Simulation summary

compound & symmetry & theory & remark & result \\
\hline
Al$_2$BP$_3$ & P3m1, No. 156 & WC & - & unit cell volume 105.0 Å³; number of atoms in the cell 6; volume per atom 17.50 Å³ \\
PbSi2C2 & R3m & rev-vdW-DF2 & - & unit cell volume (hexagonal axes, Z = 6) 459.8 Å³; volume per atom 15.33 Å³ \\
Ta$_3$Mo$_2$WB$_6$ & C2, No. 5 & hybrid DFT (HSE06) & - & unit cell volume (Z = 2) 256.1 Å³ \\
Ti$_4$SnSiN$_2$ & P$\bar{6}$m2, No. 187 & r²SCAN+SOC & - & unit cell volume 106.3 Å³; number of formula units Z 1 \\
LiMgP & P4/nmm & PBE+D3(BJ) & - & unit cell volume 90.32 Å³; number of formula units Z 2 \\
rock-salt SiC & Fm-3m & DFT (LDA) & - & unit cell volume 64.87 Å³; number of atoms in the cell 8; volume per atom 8.108 Å³ \\
aragonite-type neodymium borate & - & DFT (r2SCAN) & - & unit cell volume (Z = 4) 234.8 Å³ \\
yttrium oxysulphate & C2/c, No. 15 & DFT (r2SCAN) & - & unit cell volume 423.7 Å³; number of formula units Z 4; volume per atom 11.77 Å³ \\
CrAu5 & Cmmm & DFT-PBEsol & - & unit cell volume 199.3 Å³; number of formula units Z 2; volume per atom 16.61 Å³ \\
Cu$_2$AlBS$_4$ & I$\bar{4}$, No. 82 & DFT-PBEsol & - & unit cell volume 253.4 Å³; number of atoms in the cell 16 \\
niobium(IV) oxide & Fddd, No. 70 & DFT (LDA) & - & unit cell volume 273.7 Å³; number of atoms in the cell 24 \\
ordered Sn$_{0.75}$Si$_{0.25}$ & Pmma, No. 51 & DFT-PBEsol & - & unit cell volume (8 atoms) 246.0 Å³ \\
WMo$_3$S$_8$ & Cmcm, No. 63 & GFN1-xTB (tight binding) & doubtful: it relaxed to a cell whose proportions differ from the given one's by over 8% & unit cell volume 843.5 Å³; number of formula units Z 4 \\
CaY$_2$Al & Immm, No. 71 & DFT (r2SCAN) & - & unit cell volume 239.4 Å³; number of atoms in the cell 8; volume per atom 29.93 Å³ \\
BaSr & Cmmm, No. 65 & DFT (r2SCAN) & - & unit cell volume 246.9 Å³; number of formula units Z 2 \\
Ta$_3$SbS$_6$ & P$\bar{6}$2m, No. 189 & DFT (r2SCAN) & - & unit cell volume (10 atoms) 204.5 Å³ \\